Within r2SCAN+rVV10, ordered Cs0.25Rb0.75H in No. 139 is found to have an energy above hull of 10 meV/atom, a cohesive energy of 1.85 eV/atom and a density of 2.96 g/cm³.